Calculated properties

MACE-MPA-0 (machine-learned potential) run on Ti2Ni5 (R-3m) finished: conventional cell volume (hexagonal axes, 21 atoms) = 257.7 Å³
SevenNet-0 (machine-learned potential) run on monoclinic Ag1 Cu2 Ni1 (P2/m, monoclinic) finished: volume of the unit cell (Z = 1) = 52.85 Å³, volume per atom = 13.21 Å³
r2SCAN run on monoclinic Pd6 Sn1 Sr2 (C2/m, monoclinic) finished: unit-cell volume = 362.6 Å³, number of formula units Z = 2
MACE-MPA-0 (machine-learned potential) run on KSrSb (P63/mmc) finished: cell volume V = 210.6 Å³, number of atoms in the cell = 6, volume per atom = 35.09 Å³